Computed values

crystal  symmetry  case  functional  remark  result
Cs2HgSn3Br8  R3m  -  r2SCAN+rVV10  -  nearest-neighbour bond length d(Sn–Br) 2.94 Å; nearest-neighbour bond length d(Cs–Br) 3.42 Å; nearest-neighbour bond length d(Hg–Br) 3.45 Å
Ag3Au4Ga  I4/mmm  -  DFT-r2SCAN  -  imaginary dielectric function ε_2 (interband only) at 0.5 eV 83; imaginary dielectric function ε_2 (interband only) at 0.75 eV 64; imaginary dielectric function ε_2 (interband only) at 1 eV 44; imaginary dielectric function ε_2 (interband only) at 1.25 eV 19; imaginary dielectric function ε_2 (interband only) at 1.5 eV 11; imaginary dielectric function ε_2 (interband only) at 2 eV 6.4
Sc3AlO  P6_3/mmc  -  DFT-PBEsol  -  softest optical mode frequency at q = 0 (negative if unstable) 103.3 cm^-1; phonon resistivity ρ_ph perpendicular to c at T = 300 K 145.5 μΩ·cm; c-axis electron-phonon resistivity at 300 K 51.30 μΩ·cm; EPC constant λ 0.426; electron mean free path at 300 K 2.093 nm
Ca2Al2In  Immm  -  DFT-PBEsol  -  heat of formation -0.27 eV/atom
Pt5Cu4  I4/mmm  -  DFT-PBEsol  -  heat of formation -0.09 eV/atom
SnHSe2  Pm  -  r2SCAN+rVV10  -  energy above hull (E_hull) 130 meV atom⁻¹; cohesive energy 3.01 eV/atom; density 4.64 g/cc; SOC-corrected formation energy -0.199 eV/atom
IrCo4Ni3  P3m1  -  DFT-r2SCAN  -  volume per atom 11.3 A^3/atom
half-Heusler LiZnSb  -  conduction electrons  r2SCAN + SOC  The undoped crystal's own electrons and holes change the coefficient by 10 μV/K or more up to 10¹⁸ per cm³ at 900 K, and the second set's often at heavier doping and lower temperature too. Those values hang on the gap, and on giving electrons and holes the same relaxation time. r2SCAN usually makes a gap too narrow. HSE06 gives these bands a gap of 1.17 eV  maximum PF/τ at 300 K 35 ×10¹⁰ W/(m K² s); maximum PF/τ at 600 K 120 ×10¹⁰ W/(m K² s); maximum PF/τ at 900 K 210 ×10¹⁰ W/(m K² s)